Computed values

r²SCAN gives the yttrium tin fluoride YSnF₇ (P2₁, #4) an energy above hull of 8 meV/atom, a cohesive energy of 5.01 eV/atom, a density of 4.21 g/cm³ and a formation energy with spin-orbit coupling of -3.507 eV/atom. r²SCAN predicts that the lithium gallium hydride LiGaH₄ (Cmcm, #63) has an energy above hull of 15 meV/atom, a cohesive energy of 2.44 eV/atom and a density of 1.99 g/cm³. r²SCAN gives brannerite-type CdV₂O₆ (C2/m, #12) an energy above hull of 0.0 meV/atom, a cohesive energy of 5.35 eV/atom and a density of 4.80 g/cm³. Experimentally, CdV2O6 (C2/m) has a density of 4280 kg/m³, or 4.28 g/cm³. r²SCAN+U gives the potassium copper magnesium fluoride K₃Cu₂MgF₉ (Pmmm, #47) an energy above hull of 24 meV/atom and a density of 3.77 g/cm³. r²SCAN+U gives MnV₃(PO₄)₆ (P1, #1) an energy above hull of 34 meV/atom and a density of 3.07 g/cm³. r²SCAN gives the potassium indium ruthenium oxide K₃In₃RuO₈ (R3̄m, #166) an energy above hull of 21 meV/atom, a cohesive energy of 4.27 eV/atom and a density of 5.10 g/cm³. r²SCAN+rVV10 gives K₂UOS₃ (Immm, #71) an energy above hull of 51 meV/atom, a cohesive energy of 4.71 eV/atom, a density of 4.02 g/cm³ and a formation energy with spin-orbit coupling of -1.889 eV/atom. r²SCAN+U gives the yttrium manganese fluoride Y₂MnF₈ (C2/m, #12) an energy above hull of 47 meV/atom and a density of 4.92 g/cm³. r²SCAN+rVV10 predicts that C10H17NO3 (P21) has an energy above hull of 148 meV/atom, a cohesive energy of 4.49 eV/atom and a density of 1.35 g/cm³. r²SCAN gives the strontium cobalt nitride Sr₅Co₂N₄ (P4/ncc, #130) an energy above hull of 0.0 meV/atom, a cohesive energy of 4.10 eV/atom and a density of 4.39 g/cm³. r²SCAN+U predicts that LiNiAsO₄ (Imma, #74) has an energy above hull of 2 meV/atom and a density of 5.03 g/cm³. r²SCAN+rVV10 predicts that ordered Ba₂NI₀.₂Cl₀.₈ (R3̄m, #166) has an energy above hull of 1 meV/atom, a cohesive energy of 4.24 eV/atom, a density of 5.07 g/cm³ and a formation energy with spin-orbit coupling of -1.591 eV/atom. r²SCAN+rVV10 predicts that K₂AgAsBr₆ (R3̄, #148) has an energy above hull of 15 meV/atom, a cohesive energy of 2.76 eV/atom and a density of 4.08 g/cm³. r²SCAN+rVV10 predicts that C₁₆H₁₄Br₂N₂O₂ (P2₁/c, #14) has an energy above hull of 246 meV/atom, a cohesive energy of 4.99 eV/atom and a density of 1.91 g/cm³. r²SCAN+rVV10 predicts that Rb₂PtBr₂Cl₄ (I4/mmm, #139) has an energy above hull of 4 meV/atom, a cohesive energy of 3.21 eV/atom, a density of 4.42 g/cm³ and a formation energy with spin-orbit coupling of -1.432 eV/atom. r²SCAN+U gives LiV₄OF₁₁ (P1, #1) an energy above hull of 36 meV/atom and a density of 3.58 g/cm³. r²SCAN+rVV10 predicts that the thallium bismuth uranium selenide Tl₂Bi₂USe₆ (C2/m, #12) has an energy above hull of 20 meV/atom, a cohesive energy of 3.67 eV/atom, a density of 7.34 g/cm³ and a formation energy with spin-orbit coupling of -0.681 eV/atom. r²SCAN predicts that BaZnOS (P3m1, #156) has an energy above hull of 92 meV/atom, a cohesive energy of 4.29 eV/atom and a density of 4.86 g/cm³. r²SCAN+rVV10 predicts that Cs3CeY3Se8 (R-3m) has an energy above hull of 16 meV/atom, a cohesive energy of 4.76 eV/atom and a density of 4.68 g/cm³. r²SCAN predicts that Cs3Li2GaMo4O16 (I-42d) has an energy above hull of 2 meV/atom, a cohesive energy of 5.18 eV/atom and a density of 4.11 g/cm³. r²SCAN+rVV10 predicts that the cesium gadolinium selenide CsGdSe₄ (P4/nbm, #125) has an energy above hull of 0.0 meV/atom, a cohesive energy of 4.02 eV/atom and a density of 5.68 g/cm³. r²SCAN predicts that BiMnS₂Cl (Pnma, #62) has an energy above hull of 0.0 meV/atom, a cohesive energy of 3.49 eV/atom, a density of 5.34 g/cm³ and a formation energy with spin-orbit coupling of -0.881 eV/atom. r²SCAN+rVV10 gives Ac(NO₃)(OH)₂ (P2₁, #4) an energy above hull of 0.0 meV/atom, a cohesive energy of 4.75 eV/atom, a density of 5.31 g/cm³ and a formation energy with spin-orbit coupling of -1.688 eV/atom. r²SCAN+rVV10 predicts that orthorhombic benzene (C₆H₆) has an energy above hull of 139 meV/atom, a cohesive energy of 5.04 eV/atom and a density of 1.17 g/cm³. r²SCAN+U predicts that MgNi2(PO4)2 (C2/c) has an energy above hull of 37 meV/atom and a density of 3.91 g/cm³. r²SCAN+rVV10 predicts that C₁₂H₂₁N₂NaS (P1̄, #2) has an energy above hull of 129 meV/atom, a cohesive energy of 4.34 eV/atom and a density of 1.26 g/cm³. r²SCAN+U gives the cesium rubidium manganese oxide CsRb₂MnO₄ (I4̄2m, #121) an energy above hull of 52 meV/atom and a density of 4.08 g/cm³. r²SCAN predicts that Al₂GeO₄(OH)₂ (C2/c, #15) has an energy above hull of 7 meV/atom, a cohesive energy of 5.28 eV/atom and a density of 3.81 g/cm³. r²SCAN gives the silver palladium oxide AgPdO₂ (C2/m, #12) an energy above hull of 31 meV/atom, a cohesive energy of 3.57 eV/atom and a density of 7.52 g/cm³. r²SCAN gives the cerium hafnium iron hydride CeHfFe₂H₆ (R3̄m, #166) an energy above hull of 91 meV/atom, a cohesive energy of 3.71 eV/atom, a density of 7.70 g/cm³ and a formation energy with spin-orbit coupling of -0.346 eV/atom. r²SCAN+U predicts that Mn2VO3(PO4) (Cm) has an energy above hull of 0.0 meV/atom and a density of 3.81 g/cm³. r²SCAN+rVV10 gives C₁₅H₁₆Cl₂N₂Pd (P1̄, #2) an energy above hull of 181 meV/atom, a cohesive energy of 4.84 eV/atom and a density of 1.79 g/cm³.